First-principles data

Q: What does PBEsol give for Pb$_3$MgSe$_4$ (#166)?
A: The unit-cell volume (hexagonal axes) is 633.3 Å³ and the number of atoms in the cell is 24.

Q: What does r2SCAN+rVV10 give for TiAlAs$_2$ (#58)?
A: The unit cell volume (72 atoms) is 1424 Å³.

Task: estimate the SCAN result for MgO (F-43m).
Answer: volume of the conventional unit cell (8 atoms) 94.78 Å³ and volume per atom 11.85 Å³

Q: What does PBEsol give for CoRuNi$_4$Zn$_2$C$_2$ (#139)?
A: The conventional cell volume is 212.5 Å³ and the number of atoms in the cell is 20.

Q: What does r2SCAN give for Cd$_3$Te$_2$S (#44)?
A: The volume of the unit cell is 379.6 Å³ and the number of atoms in the cell is 12.

Q: What does PBEsol give for B2 LiMg?
A: The volume of the unit cell is 39.75 Å³ and the number of formula units Z is 1.

Q: What does PBEsol give for Nb$_2$ReAl (#225)?
A: The volume of the unit cell (Z = 4) is 257.9 Å³.

Task: estimate the HSE06 result for HfTiIn (#129).
Answer: conventional cell volume (Z = 2) 128.6 Å³

Q: What does PBEsol give for Nb2Se5 (C2/c)?
A: The volume of the unit cell (28 atoms) is 641.8 Å³.

Task: estimate the LDA result for copper(II) sulfide (#59).
Answer: volume of the conventional unit cell (Z = 2) 58.19 Å³

Q: What does PBEsol give for Sn$_2$GeSeTe$_2$ (#156)?
A: The cell volume V (6 atoms) is 167.4 Å³.

Task: estimate the r2SCAN+SOC result for Sc$_3$Se$_2$S (#71).
Answer: cell volume 234.1 Å³, number of atoms in the cell 12 and volume per atom 19.51 Å³

Task: estimate the r2SCAN result for Ti$_3$NbN$_4$ (#156).
Answer: unit-cell volume 78.72 Å³ and number of atoms in the cell 8

Task: estimate the PET-OMAD-S (machine-learned potential) result for HfSn$_3$O$_8$ (#47).
Answer: cell volume 130.5 Å³ and number of atoms in the cell 12

Task: estimate the r2SCAN result for CrAlSi (#129).
Answer: cell volume V (6 atoms) 76.50 Å³

Q: What does rev-vdW-DF2 give for SSeI$_4$ (#65)?
A: The volume of the conventional unit cell (12 atoms) is 465.1 Å³.

Q: What does PET-MAD-S 1.6 (machine-learned potential) give for Sr$_2$Zn$_4$Ga$_3$Sn (#115)?
A: The unit-cell volume (Z = 1) is 210.2 Å³.

Task: estimate the PBE+D4 result for RbNaBi$_2$O$_4$ (#5) (remark: doubtful: it relaxed to a cell whose proportions differ from the given one's by over 8%).
Answer: conventional cell volume 314.5 Å³ and number of formula units Z 2

Q: What does SCAN+rVV10 give for LiCdP (#166)?
A: The cell volume V (hexagonal axes) is 339.0 Å³ and the number of atoms in the cell is 18.

Task: estimate the r2SCAN+SOC result for RhPt3 (P4/mmm).
Answer: cell volume 59.64 Å³ and number of formula units Z 1

Q: What does r2SCAN give for Sc5BeAl4 (P4/mmm)?
A: The unit cell volume (10 atoms) is 185.5 Å³ and the volume per atom is 18.55 Å³.

Task: estimate the MACE-MPA-0 (machine-learned potential) result for Au$_9$AlSn$_2$ (#123).
Answer: cell volume 226.5 Å³, number of formula units Z 1 and volume per atom 18.87 Å³

Task: estimate the r2SCAN result for NbAl$_6$ (#148).
Answer: unit cell volume (hexagonal axes) 340.0 Å³, number of atoms in the cell 21 and volume per atom 16.19 Å³

Task: estimate the PET-OMat-S (machine-learned potential) result for In$_6$GaP$_5$As$_2$ (#107).
Answer: unit cell volume 614.8 Å³, number of atoms in the cell 28 and volume per atom 21.96 Å³